DFT results

r²SCAN predicts that Ag2 Cs8 Hg1 O1 in P$\bar{1}$ has a field gradient Vzz (Ag) of -6.19 ×10²¹ V/m² and a field gradient's asymmetry (Ag) of 0.33.

r2SCAN+rVV10 gives Na1 Sb2 Sn2 in R$\bar{3}$m a field gradient Vzz (Na) of -0.02 ×10²¹ V/m², a field gradient Vzz (Sn) of -1.09 ×10²¹ V/m², a field gradient's asymmetry (Sn) of 0.00, a field gradient Vzz (Sb) of -6.65 ×10²¹ V/m², a field gradient's asymmetry (Sb) of 0.00 and a quadrupole coupling size (Sb) of 87.3 MHz.

r²SCAN predicts that Hf3 Pd2 Si4 in C2/m has a field gradient Vzz (Pd) of -4.09 ×10²¹ V/m², a field gradient's asymmetry (Pd) of 0.97, a quadrupole coupling size (Pd) of 65.3 MHz and a highest NQR line (Pd) of 17.4 MHz.

r2SCAN+rVV10 predicts that Ga1 Mn1 Se3 in Cmc2$_1$ has a field gradient Vzz (Mn) of 0.97 ×10²¹ V/m², a field gradient's asymmetry (Mn) of 0.24, a quadrupole coupling size (Mn) of 7.74 MHz, a highest NQR line (Mn) of 2.30 MHz, a field gradient Vzz (Ga) of 3.17 ×10²¹ V/m² and a field gradient's asymmetry (Ga) of 0.75.

r²SCAN gives La2MgPd2 in P4/mbm a field gradient Vzz (La) of -3.88 ×10²¹ V/m², a field gradient's asymmetry (La) of 0.08, a quadrupole coupling size (La) of 19.3 MHz, a highest NQR line (La) of 4.14 MHz, a field gradient Vzz (Mg) of 0.55 ×10²¹ V/m² and a field gradient's asymmetry (Mg) of 0.00.

r2SCAN+U predicts that Cr1 F6 Sn1 Tl2 in Pmmn has a field gradient Vzz (Sn) of -15.5 ×10²¹ V/m² and a field gradient's asymmetry (Sn) of 0.87.

r²SCAN gives Ti2CrIn in P4/mmm a field gradient Vzz (Ti) of 0.83 ×10²¹ V/m², a field gradient's asymmetry (Ti) of 0.00, a quadrupole coupling size (Ti) of 4.95 MHz, a highest NQR line (Ti) of 1.06 MHz, a field gradient Vzz (Cr) of 4.92 ×10²¹ V/m² and a field gradient's asymmetry (Cr) of 0.00.

r2SCAN+U predicts that ramsdellite manganese dioxide has a field gradient Vzz (Mn) of 0.93 ×10²¹ V/m², a field gradient's asymmetry (Mn) of 0.34, a quadrupole coupling size (Mn) of 7.40 MHz and a highest NQR line (Mn) of 2.17 MHz.

r²SCAN predicts that HoIn3 in Pm-3m has a field gradient Vzz (Ho) of 0.00 ×10²¹ V/m², a field gradient Vzz (In) of 12.1 ×10²¹ V/m², a field gradient's asymmetry (In) of 0.00, a quadrupole coupling size (In) of 225 MHz and a highest NQR line (In) of 37.5 MHz.

r2SCAN+rVV10 gives IrBi4 in I41/a a field gradient Vzz (Bi) of 9.76 ×10²¹ V/m², a field gradient's asymmetry (Bi) of 0.59, a quadrupole coupling size (Bi) of 99.6 MHz and a highest NQR line (Bi) of 16.1 MHz.

r2SCAN+U+rVV10 predicts that MgInTiCl6 in Cc has a field gradient Vzz (Mg) of 0.091 ×10²¹ V/m², a field gradient's asymmetry (Mg) of 0.95, a quadrupole coupling size (Mg) of 0.437 MHz, a highest NQR line (Mg) of 0.117 MHz, a field gradient Vzz (In) of -1.90 ×10²¹ V/m² and a field gradient's asymmetry (In) of 0.13.

r²SCAN predicts that NbVIrPt in Pmmm has a field gradient Vzz (Nb) of -2.03 ×10²¹ V/m², a field gradient's asymmetry (Nb) of 0.80, a quadrupole coupling size (Nb) of 15.7 MHz and a highest NQR line (Nb) of 2.47 MHz.

r²SCAN gives Cu1 Ni1 Pd1 Ti1 in I$\bar{4}$m2 a field gradient Vzz (Cu) of -4.49 ×10²¹ V/m², a field gradient's asymmetry (Cu) of 0.00, a quadrupole coupling size (Cu) of 23.9 MHz and a highest NQR line (Cu) of 11.9 MHz.

r2SCAN+rVV10 predicts that Ba1 Mn1 Te4 Y1 in P2$_1$/m has a field gradient Vzz (Mn) of 4.87 ×10²¹ V/m², a field gradient's asymmetry (Mn) of 0.23, a quadrupole coupling size (Mn) of 38.9 MHz and a highest NQR line (Mn) of 11.5 MHz.

r²SCAN gives potassium yttrium carbonate in C2/c a field gradient Vzz (C) of 2.90 ×10²¹ V/m² and a field gradient's asymmetry (C) of 0.24.

r²SCAN predicts that Ba3Sr2CaO6 in C2/m has a field gradient Vzz (Sr) of 4.35 ×10²¹ V/m², a field gradient's asymmetry (Sr) of 0.02, a quadrupole coupling size (Sr) of 32.1 MHz, a highest NQR line (Sr) of 5.35 MHz, a field gradient Vzz (Ca) of 0.82 ×10²¹ V/m² and a field gradient's asymmetry (Ca) of 0.19.